First-principles data

Formula  Space group  Theory  Result
SbBO$_{3}$  #9  r2SCAN, of the electrons alone, at long wavelengths  optical refractive index 1.777; refractive index anisotropy (Δn) 0.184
LiSc$_{4}$Se$_{5}$  #166  r2SCAN+rVV10, for the best-conducting or the mean polarisation  ħω_p of the lowest plasmon (most conductive polarisation or polarisation average) 1.78 eV